First-principles data

Task: estimate the GGA-PBEsol result for Zn2ZrO4 (Pbam).
Answer: unit cell volume (14 atoms) 164.2 Å³

Task: estimate the MACE-MPA-0 (machine-learned potential) result for BaZr<sub>3</sub> (Fm-3m, No. 225).
Answer: conventional cell volume 436.6 Å³, number of atoms in the cell 16 and volume per atom 27.29 Å³

Q: What does r²SCAN give for PbTiO<sub>3</sub> (Amm2, No. 38)?
A: The cell volume is 125.8 Å³ and the number of formula units Z is 2.

Q: What does optB88-vdW give for LaGaSe2 (Cm)?
A: The cell volume V is 410.7 Å³ and the number of atoms in the cell is 16.

Task: estimate the GGA-PBEsol result for Y<sub>3</sub>In<sub>3</sub>GaAlN<sub>8</sub> (C222, No. 21).
Answer: unit-cell volume (32 atoms) 398.6 Å³

Q: What does rev-vdW-DF2 give for Nb4CrCuB4 (P4/m)?
A: The unit cell volume is 114.0 Å³ and the number of atoms in the cell is 10.

Q: What does r²SCAN+rVV10 give for C<sub>18</sub>H<sub>18</sub>N<sub>4</sub>O<sub>6</sub> (P1, No. 1)?
A: The conventional cell volume is 418.6 Å³ and the number of formula units Z is 1.

Q: What does r²SCAN give for CaZrHf<sub>2</sub>O<sub>7</sub> (C2, No. 5)?
A: The unit cell volume is 338.5 Å³ and the number of atoms in the cell is 22.

Q: What does PET-MAD-S 1.6 (machine-learned potential) give for CoPd<sub>3</sub>GeSi<sub>3</sub> (Pm, No. 6)?
A: The unit cell volume is 113.8 Å³, the number of formula units Z is 1 and the volume per atom is 14.23 Å³.

Task: estimate the r²SCAN result for LaSi<sub>2</sub> (P6/mmm, No. 191).
Answer: unit cell volume (Z = 1) 65.10 Å³ and volume per atom 21.70 Å³

Q: What does r²SCAN+rVV10 give for 2H-WSeS?
A: The conventional cell volume (6 atoms) is 115.8 Å³.

Task: estimate the GGA-PBEsol result for In<sub>3</sub>Al<sub>2</sub>Sb<sub>4</sub>As (Imm2, No. 44).
Answer: unit cell volume 619.8 Å³ and number of atoms in the cell 20